Computed values

orthorhombic FeCm3O6 (space group Cmc2_1) by r²SCAN+U shifted to the HSE06 gap -> onset of direct absorption at 1 per μm 3.72 eV, calculated onset above band gap 0.02 eV, onset of direct absorption at 10 per μm 4.01 eV, direct absorption at 589 nm 0.00 per μm, efficiency of an ideal solar cell 0.5 μm thick by direct absorption 0.5 %
monoclinic Ra2Cu(OH)6 (space group P2_1/c) by r²SCAN shifted to the HSE06 gap -> onset of direct absorption at 1 per μm 4.85 eV, calculated onset above band gap 0.68 eV, onset of direct absorption at 10 per μm 5.86 eV, direct absorption at 589 nm 0.00 per μm, efficiency of an ideal solar cell 0.5 μm thick by direct absorption 0.0 %
orthorhombic Rb2BeHfSe4 (space group Fddd) by r²SCAN+rVV10 shifted to the HSE06 gap -> onset of direct absorption at 1 per μm 3.69 eV, calculated onset above band gap 0.39 eV, onset of direct absorption at 10 per μm 3.92 eV, direct absorption at 589 nm 0.00 per μm, efficiency of an ideal solar cell 0.5 μm thick by direct absorption 0.9 %
triclinic C16H26Cu2N4O12 (space group P-1) by r²SCAN+rVV10 shifted to the HSE06 gap -> onset of direct absorption at 1 per μm 4.18 eV, calculated onset above band gap 0.60 eV, onset of direct absorption at 10 per μm 4.84 eV, direct absorption at 589 nm 0.00 per μm, efficiency of an ideal solar cell 0.5 μm thick by direct absorption 0.0 %
orthorhombic Mg8B5N10I (space group Imma) by r²SCAN shifted to the HSE06 gap -> onset of direct absorption at 1 per μm 4.95 eV, calculated onset above band gap 1.02 eV, onset of direct absorption at 10 per μm 6.04 eV, direct absorption at 589 nm 0.00 per μm, efficiency of an ideal solar cell 0.5 μm thick by direct absorption 0.0 %
trigonal Rb2SeF6 (space group P-3m1) by r²SCAN shifted to the HSE06 gap -> onset of direct absorption at 1 per μm 5.75 eV, calculated onset above band gap 0.33 eV, onset of direct absorption at 10 per μm 5.77 eV, direct absorption at 589 nm 0.00 per μm, efficiency of an ideal solar cell 0.5 μm thick by direct absorption 0.0 %
RbAs4F13 (space group I-4) by r²SCAN shifted to the HSE06 gap -> onset of direct absorption at 1 per μm 7.11 eV, calculated onset above band gap 0.18 eV, onset of direct absorption at 10 per μm 7.19 eV, direct absorption at 589 nm 0.00 per μm, efficiency of an ideal solar cell 0.5 μm thick by direct absorption 0.0 %
DyTaO4 (space group C2/c) by r²SCAN shifted to the HSE06 gap (remark: 4f levels left out) -> onset of direct absorption at 1 per μm 6.02 eV, calculated onset above band gap 0.28 eV, onset of direct absorption at 10 per μm 6.27 eV, direct absorption at 589 nm 0.00 per μm, efficiency of an ideal solar cell 0.5 μm thick by direct absorption 0.0 %
monoclinic K2PuO2Cl4 (space group C2/m) by r²SCAN+rVV10 shifted to the HSE06 gap -> onset of direct absorption at 1 per μm 2.87 eV, calculated onset above band gap 0.24 eV, onset of direct absorption at 10 per μm 4.17 eV, direct absorption at 589 nm 0.00 per μm, efficiency of an ideal solar cell 0.5 μm thick by direct absorption 4.4 %
tetragonal YInV2O8 (space group I-4m2) by r²SCAN shifted to the HSE06 gap -> onset of direct absorption at 1 per μm 4.46 eV, calculated onset above band gap 0.29 eV, onset of direct absorption at 10 per μm 4.81 eV, direct absorption at 589 nm 0.00 per μm, efficiency of an ideal solar cell 0.5 μm thick by direct absorption 0.0 %
monoclinic C14H12N6O6Zn (space group P2_1/c) by r²SCAN+rVV10 shifted to the HSE06 gap -> onset of direct absorption at 1 per μm 3.25 eV, calculated onset above band gap 0.02 eV, onset of direct absorption at 10 per μm 3.37 eV, direct absorption at 589 nm 0.00 per μm, efficiency of an ideal solar cell 0.5 μm thick by direct absorption 2.5 %
tetragonal Li2MgHfO4 (space group I-4m2) by r²SCAN shifted to the HSE06 gap -> onset of direct absorption at 1 per μm 6.64 eV, calculated onset above band gap 1.39 eV, onset of direct absorption at 10 per μm 7.08 eV, direct absorption at 589 nm 0.00 per μm, efficiency of an ideal solar cell 0.5 μm thick by direct absorption 0.0 %
triclinic C4H17N8O4PS2 (space group P-1) by r²SCAN+rVV10 shifted to the HSE06 gap -> onset of direct absorption at 1 per μm 4.38 eV, calculated onset above band gap 0.19 eV, onset of direct absorption at 10 per μm 4.81 eV, direct absorption at 589 nm 0.00 per μm, efficiency of an ideal solar cell 0.5 μm thick by direct absorption 0.0 %
tetragonal KLi2SbS4 (space group I-42m) by r²SCAN shifted to the HSE06 gap -> onset of direct absorption at 1 per μm 3.77 eV, calculated onset above band gap 0.48 eV, onset of direct absorption at 10 per μm 3.94 eV, direct absorption at 589 nm 0.00 per μm, efficiency of an ideal solar cell 0.5 μm thick by direct absorption 0.5 %
Sr2I3Cl (space group C2/m) by r²SCAN+rVV10 shifted to the HSE06 gap -> onset of direct absorption at 1 per μm 4.86 eV, calculated onset above band gap 0.13 eV, onset of direct absorption at 10 per μm 5.52 eV, direct absorption at 589 nm 0.00 per μm, efficiency of an ideal solar cell 0.5 μm thick by direct absorption 0.0 %
monoclinic fluorophenol (space group P2_1) by r²SCAN+rVV10 shifted to the HSE06 gap -> onset of direct absorption at 1 per μm 4.98 eV, calculated onset above band gap 0.04 eV, onset of direct absorption at 10 per μm 5.02 eV, direct absorption at 589 nm 0.00 per μm, efficiency of an ideal solar cell 0.5 μm thick by direct absorption 0.0 %
NaBe2AsH2 (space group P21/m) by r²SCAN shifted to the HSE06 gap -> onset of direct absorption at 1 per μm 3.68 eV, calculated onset above band gap 0.26 eV, onset of direct absorption at 10 per μm 4.10 eV, direct absorption at 589 nm 0.00 per μm, efficiency of an ideal solar cell 0.5 μm thick by direct absorption 0.6 %
orthorhombic FeAlO3 (space group Pnma) by r²SCAN+U shifted to the HSE06 gap -> onset of direct absorption at 1 per μm 3.82 eV, calculated onset above band gap 0.08 eV, onset of direct absorption at 10 per μm 4.02 eV, direct absorption at 589 nm 0.00 per μm, efficiency of an ideal solar cell 0.5 μm thick by direct absorption 0.2 %
monoclinic chromium metaphosphate (space group Cc) by r²SCAN+U shifted to the HSE06 gap -> onset of direct absorption at 1 per μm 5.38 eV, calculated onset above band gap 0.18 eV, onset of direct absorption at 10 per μm 6.49 eV, direct absorption at 589 nm 0.00 per μm, efficiency of an ideal solar cell 0.5 μm thick by direct absorption 0.0 %
trigonal NaPbVF6 (space group P-31c) by r²SCAN+U shifted to the HSE06 gap -> onset of direct absorption at 1 per μm 5.29 eV, calculated onset above band gap 1.74 eV, onset of direct absorption at 10 per μm 7.32 eV, direct absorption at 589 nm 0.00 per μm, efficiency of an ideal solar cell 0.5 μm thick by direct absorption 0.3 %
tetragonal Ba2LaCu2TaO8 (space group P4/mmm) by r²SCAN shifted to the HSE06 gap -> onset of direct absorption at 1 per μm 3.08 eV, calculated onset above band gap 0.43 eV, onset of direct absorption at 10 per μm 3.38 eV, direct absorption at 589 nm 0.00 per μm, efficiency of an ideal solar cell 0.5 μm thick by direct absorption 3.1 %
BiGaO3 (space group P21/c) by r²SCAN shifted to the HSE06 gap -> onset of direct absorption at 1 per μm 4.40 eV, calculated onset above band gap 0.10 eV, onset of direct absorption at 10 per μm 4.60 eV, direct absorption at 589 nm 0.00 per μm, efficiency of an ideal solar cell 0.5 μm thick by direct absorption 0.0 %
monoclinic TlCo2SbCl8 (space group C2/m) by r²SCAN+U+rVV10 shifted to the HSE06 gap -> onset of direct absorption at 1 per μm 3.63 eV, calculated onset above band gap 0.02 eV, onset of direct absorption at 10 per μm 3.66 eV, direct absorption at 589 nm 0.00 per μm, efficiency of an ideal solar cell 0.5 μm thick by direct absorption 0.8 %
alpha-Sb5O7I by r²SCAN+rVV10 shifted to the HSE06 gap -> onset of direct absorption at 1 per μm 3.73 eV, calculated onset above band gap 0.16 eV, onset of direct absorption at 10 per μm 3.99 eV, direct absorption at 589 nm 0.00 per μm, efficiency of an ideal solar cell 0.5 μm thick by direct absorption 0.5 %
monoclinic Ba2CdO2Br2 (space group C2/m) by r²SCAN+rVV10 shifted to the HSE06 gap -> onset of direct absorption at 1 per μm 4.97 eV, calculated onset above band gap 0.21 eV, onset of direct absorption at 10 per μm 5.67 eV, direct absorption at 589 nm 0.00 per μm, efficiency of an ideal solar cell 0.5 μm thick by direct absorption 0.0 %
rhombohedral niobium titanium phosphate (space group R3c) by r²SCAN shifted to the HSE06 gap -> onset of direct absorption at 1 per μm 4.63 eV, calculated onset above band gap 0.09 eV, onset of direct absorption at 10 per μm 4.82 eV, direct absorption at 589 nm 0.00 per μm, efficiency of an ideal solar cell 0.5 μm thick by direct absorption 0.0 %
C12H9N3O2S (space group P-1) by r²SCAN+rVV10 shifted to the HSE06 gap -> onset of direct absorption at 1 per μm 3.47 eV, calculated onset above band gap 0.29 eV, onset of direct absorption at 10 per μm 3.61 eV, direct absorption at 589 nm 0.00 per μm, efficiency of an ideal solar cell 0.5 μm thick by direct absorption 1.5 %
rhombohedral K3Ag3MgBr8 (space group R-3m) by r²SCAN+rVV10 shifted to the HSE06 gap -> onset of direct absorption at 1 per μm 4.66 eV, calculated onset above band gap 0.80 eV, onset of direct absorption at 10 per μm 5.55 eV, direct absorption at 589 nm 0.00 per μm, efficiency of an ideal solar cell 0.5 μm thick by direct absorption 0.0 %